Calculated properties

Formula; Symmetry; System; expt.; Functional; Result
Mg3RhSn; Cmcm, orthorhombic; -; -; r²SCAN; "distance to the convex hull 2 meV atom⁻¹; cohesive energy Ec 3.16 eV/atom; electronic density of states at the Fermi level N(EF) 0.40 per eV per atom; unrenormalised electronic heat capacity coefficient 4.75 mJ/(mol K²); mass density 5.02 g/cm3; DFT+SOC formation energy -0.395 eV/atom"
Ni4In3Sn2Sb; P3m1; -1.2% biaxial strain in the (0001) plane; -; PBEsol+DMFT; Sommerfeld parameter γ 10.30 mJ/(mol K²)
CrCo2Ru; I-4m2; -; -; PBEsol+DMFT; Sommerfeld parameter γ 18.368 mJ/(mol K²)
Ba3Cu6Ga5; Immm; -; -; r²SCAN; "distance to the convex hull 104 meV atom⁻¹; cohesive energy Ec 3.34 eV/atom; electronic density of states at the Fermi level N(EF) 0.56 per eV per atom; unrenormalised electronic heat capacity coefficient 18.5 mJ/(mol K²); mass density 6.59 g/cm3"
Y3Pd7Ge2; I4/mmm, tetragonal; -; -; r²SCAN; "distance to the convex hull 79 meV atom⁻¹; cohesive energy Ec 4.91 eV/atom; electronic density of states at the Fermi level N(EF) 0.51 per eV per atom; unrenormalised electronic heat capacity coefficient 14.5 mJ/(mol K²); mass density 8.70 g/cm3"
Zr2NiSi; Amm2, orthorhombic; -; -; PBEsol+DMFT; Sommerfeld parameter γ 13.536 mJ/(mol K²)
YMgSn2; P4/mmm, tetragonal; -; -; r²SCAN; "distance to the convex hull 53 meV atom⁻¹; cohesive energy Ec 3.60 eV/atom; electronic density of states at the Fermi level N(EF) 0.48 per eV per atom; unrenormalised electronic heat capacity coefficient 4.56 mJ/(mol K²); mass density 5.91 g/cm3; DFT+SOC formation energy -0.509 eV/atom"
MgLaNi2Bi2; P-3m1; -; -; PBEsol+DMFT; Sommerfeld parameter γ 9.450 mJ/(mol K²)
Ag3In; Pmm2, orthorhombic; -; -; r²SCAN; "distance to the convex hull 23 meV atom⁻¹; cohesive energy Ec 2.78 eV/atom; electronic density of states at the Fermi level N(EF) 0.28 per eV per atom; unrenormalised electronic heat capacity coefficient 2.60 mJ/(mol K²); mass density 9.86 g/cm3"
TiRh3; Pm-3m, cubic; -; Sommerfeld coefficient 11.4 mJ/(mol K²) (low-temperature specific heat); r²SCAN; "superconducting gap parameter Δ 0.086 meV; London penetration depth λL 38 nm; ξ 860 nm; renormalized Sommerfeld coefficient γ0(1 + λep) 11 mJ/(K² mol of formula units); electronic density of states N(EF) for both spin directions 0.82 per eV per atom; unscreened plasma frequency 6.2 eV"
PdSi2P3; Imm2, orthorhombic; -; -; PBEsol+DMFT; Sommerfeld parameter γ 1.740 mJ/(mol K²)
BaPd2SbP; I4/mmm, tetragonal; -; -; r²SCAN; "distance to the convex hull 31 meV atom⁻¹; cohesive energy Ec 4.09 eV/atom; electronic density of states at the Fermi level N(EF) 0.36 per eV per atom; unrenormalised electronic heat capacity coefficient 4.25 mJ/(mol K²); mass density 7.51 g/cm3; DFT+SOC formation energy -0.851 eV/atom"
CaAg2La; Fm-3m, cubic; -; -; PET-OMAD-S (machine-learned potential); "lowest optical-branch frequency at the BZ center (negative for an imaginary mode) 65.00 cm⁻¹; mean linear expansion coefficient α at 300 K 15.76 ×10⁻⁶ K⁻¹; mode-averaged Grüneisen parameter at T = 300 K 1.432; Cp at 300 K 99.84 J/(mol K); third-law entropy at 298.15 K 191.76 J/(mol K)"
Hf2RhGe; P2_1/m, monoclinic; -; -; r²SCAN; "distance to the convex hull 73 meV atom⁻¹; cohesive energy Ec 6.30 eV/atom; electronic density of states at the Fermi level N(EF) 0.74 per eV per atom; unrenormalised electronic heat capacity coefficient 6.96 mJ/(mol K²); mass density 12.04 g/cm3; DFT+SOC formation energy -0.794 eV/atom"
ZrTiCoIn; P4mm, tetragonal; -; -; PBEsol+DMFT; Sommerfeld parameter γ 12.460 mJ/(mol K²)
GaCr5Se8; F-43m; -; -; r²SCAN; "CV,m at 50 K 88 J/(mol K); CV,m at 100 K 211 J/(mol K); CV,m at 200 K 302 J/(mol K); CV,m at 298 K 326 J/(mol K); CV,m at 600 K 343 J/(mol K); CV,m at 1000 K 347 J/(mol K)"